DFT results

| Formula | Symmetry | Theory | Unit-cell volume [Å³] | Number of formula units Z |
|---|---|---|---|---|
| ZnCd3Zr4Bi4 | I4mm | DFT-PBEsol | 572.2 | 2 |